DFT results

Task: estimate the r2SCAN meta-GGA result for MgHfN$_{2}$ [I4$_{1}$/amd, tetragonal] (at 600 K).
Answer: size of cubic forces relative to harmonic forces in per cent for classical thermal motion 15, Γ$_{4ph}$ as a percentage of Γ$_{total}$ for heat-carrying phonons 20 and percentage of lattice thermal conductivity from wave-like tunnelling 7

Q: What does r2SCAN meta-GGA give for beta-zinc orthoarsenite (at 600 K)?
A: The size of cubic forces relative to harmonic forces in per cent for classical thermal motion is 25, the Γ$_{4ph}$ as a percentage of Γ$_{total}$ for heat-carrying phonons is 40 and the percentage of lattice thermal conductivity from wave-like tunnelling is 47.

Task: estimate the r2SCAN meta-GGA result for BaY2MgO5 [Immm] (at 300 K).
Answer: size of cubic forces relative to harmonic forces in per cent for classical thermal motion 12, Γ$_{4ph}$ as a percentage of Γ$_{total}$ for heat-carrying phonons 11 and percentage of lattice thermal conductivity from wave-like tunnelling 13

Q: What does r2SCAN meta-GGA give for indium niobate [Pnc2, orthorhombic] (at 600 K)?
A: The size of cubic forces relative to harmonic forces in per cent for classical thermal motion is 20, the Γ$_{4ph}$ as a percentage of Γ$_{total}$ for heat-carrying phonons is 7 and the percentage of lattice thermal conductivity from wave-like tunnelling is 13.

Task: estimate the r2SCAN meta-GGA result for Li3Ga(BO3)2 [P-1] (at 600 K).
Answer: size of cubic forces relative to harmonic forces in per cent for classical thermal motion 22, Γ$_{4ph}$ as a percentage of Γ$_{total}$ for heat-carrying phonons 18 and percentage of lattice thermal conductivity from wave-like tunnelling 27

Task: estimate the r2SCAN meta-GGA result for Ra$_{2}$MgMoO$_{6}$ [Fm-3m, cubic] (at 300 K).
Answer: size of cubic forces relative to harmonic forces in per cent for classical thermal motion 15, Γ$_{4ph}$ as a percentage of Γ$_{total}$ for heat-carrying phonons 5 and percentage of lattice thermal conductivity from wave-like tunnelling 5

Q: What does r²SCAN+rVV10 give for MgBe$_{2}$Te$_{3}$ [Cc, monoclinic] (at 300 K)?
A: The size of cubic forces relative to harmonic forces in per cent for classical thermal motion is 19, the Γ$_{4ph}$ as a percentage of Γ$_{total}$ for heat-carrying phonons is 10 and the percentage of lattice thermal conductivity from wave-like tunnelling is 1.

Task: estimate the r²SCAN+U result for orthorhombic thulium orthochromite (at 600 K).
Answer: size of cubic forces relative to harmonic forces in per cent for classical thermal motion 19, Γ$_{4ph}$ as a percentage of Γ$_{total}$ for heat-carrying phonons 17 and percentage of lattice thermal conductivity from wave-like tunnelling 13